{"compound": "tetragonal In2ZnMgBa", "space_group": "No. 119", "method": "r2SCAN", "wavelength of the dip in reflectivity [nm]": 390, "reflectance at the dip [%]": 52}